Calculated properties

At the r2SCAN with HSE06 band edges level, a H interstitial defect in α-anhydrous magnesium sulfate shows a transition level above valence band (+1/-1) of 4.38 eV and a transition level below conduction band (+1/-1) of 3.41 eV. At the HSE06 hybrid DFT level, interstitial O in ferroelectric lithium metaniobate [R3c, #161] shows a transition level above valence band (+2/+1) of 1.69 eV, a transition level below conduction band (+2/+1) of 3.44 eV, a transition level above valence band (+1/0) of 1.78 eV, a transition level below conduction band (+1/0) of 3.34 eV, a transition level above valence band (0/-2) of 2.90 eV and a transition level below conduction band (0/-2) of 2.22 eV. According to DD-RSH-CAM, antisite P on the Se sublattice in Ga5P3Se3 [Pmm2, #25] (Wyck. 2h, x/a = 0.5, y/b = 0.34, z/c = 0.73) (remark: further charges may be stable) has a transition level above valence band (0/-1) of 0.39 eV and a transition level below conduction band (0/-1) of 1.42 eV. At the HSE06 hybrid DFT level, a Si-site vacancy in moissanite-6H (carborundum) (Wyckoff site 2b, x = 1/3, y = 2/3, z = 0.17) shows a transition level above valence band (+2/+1) of 1.43 eV and a transition level below conduction band (+2/+1) of 1.49 eV. At the r2SCAN+rVV10 with HSE06 band edges level, Mg substituting for Cu in CuInGeSe4 [I-4, #82] shows a transition level above valence band (+1/-1) of 1.44 eV and a transition level below conduction band (+1/-1) of 0.30 eV. At the r2SCAN+rVV10 with HSE06 band edges level, a S-site vacancy in Mo3Se4S2 [P3m1, #156] (Wyckoff site 1b, x = 1/3, y = 2/3, z = 0.27) shows a transition level above valence band (0/-1) of 0.71 eV and a transition level below conduction band (0/-1) of 0.15 eV. At the r2SCAN meta-GGA level, C substituting for O paired with S substituting for O in monoclinic hafnium dioxide (remark: C_O–S_O(+6) may not be converged; C_O–S_O(+4) may not be converged; a level of C_O–S_O may be missing) shows a transition level above valence band (+6/+4) of 1.44 eV. According to HSE06 hybrid DFT, an O-site vacancy in Au2(Se2O5)(SeO3)2 [C2/c, #15] (Wyckoff site 8f, x = 0.13, y = 0.05, z = 0.75) (remark: further charges may be stable) has a transition level above valence band (+2/+1) of 1.26 eV, a transition level below conduction band (+2/+1) of 1.72 eV, a transition level above valence band (+1/0) of 1.71 eV and a transition level below conduction band (+1/0) of 1.27 eV. At the HSE06 hybrid DFT level, As on Ge's site in Ge7Si25 [P1] (site 1a at 1.0 0.99 0.25) shows a transition level above valence band (+1/0) of 1.04 eV and a transition level below conduction band (+1/0) of 0.03 eV. At the HSE06 hybrid DFT level, Al substituting for Ga paired with S substituting for O in beta-gallia (remark: Al_Ga–S_O(+6) can rearrange into a lower defect; Al_Ga–S_O(+6) may not be converged; the host may rearrange around Al_Ga–S_O(+4); the host may rearrange around Al_Ga–S_O(+6)) shows a transition level above valence band (+6/+4) of 0.50 eV and a transition level below conduction band (+6/+4) of 3.68 eV. According to HSE06 hybrid DFT, P substituting for S in beta-germanium disulphide [P2_1/c, #14] (Wyckoff 4e, x = 0.07, y = 0.17, z = 0.6) has a transition level above valence band (+1/0) of 1.52 eV, a transition level below conduction band (+1/0) of 1.95 eV, a transition level above valence band (0/-1) of 1.99 eV and a transition level below conduction band (0/-1) of 1.48 eV. According to r2SCAN with HSE06 band edges, a Ge-site vacancy in orthorhombic zinc germanium dinitride [Pna2_1, #33] (remark: further charges may be stable) has a transition level above valence band (+1/0) of 1.68 eV, a transition level below conduction band (+1/0) of 1.57 eV, a transition level above valence band (0/-2) of 2.52 eV, a transition level below conduction band (0/-2) of 0.73 eV, a transition level above valence band (-2/-3) of 3.00 eV and a transition level below conduction band (-2/-3) of 0.25 eV. At the DD-RSH-CAM level, an As-site vacancy in InGa2As3 [Cc, #9] (Wyckoff site 4a, x = 0.36, y = 0.41, z = 0.11) shows a transition level above valence band (+1/0) of 0.73 eV, a transition level below conduction band (+1/0) of 0.42 eV, a transition level above valence band (0/-1) of 0.74 eV and a transition level below conduction band (0/-1) of 0.41 eV. At the HSE06 hybrid DFT level, interstitial Mo in MoTeO6 [R-3] shows a transition level above valence band (+6/+5) of 1.90 eV and a transition level below conduction band (+6/+5) of 0.97 eV. At the HSE06 hybrid DFT level, N substituting for O in TaVO5 [P2_1/c, #14] (Wyckoff 4e, x = 0.2, y = 0.25, z = 0.37) shows a transition level above valence band (+3/+2) of 1.12 eV and a transition level below conduction band (+3/+2) of 2.48 eV. According to r2SCAN with HSE06 band edges, C substituting for O in AlGeO3 [P-31m, #162] has a transition level above valence band (+4/+2) of 0.03 eV, a transition level below conduction band (+4/+2) of 5.01 eV, a transition level above valence band (+2/+1) of 1.20 eV, a transition level below conduction band (+2/+1) of 3.83 eV, a transition level above valence band (+1/0) of 1.46 eV and a transition level below conduction band (+1/0) of 3.57 eV.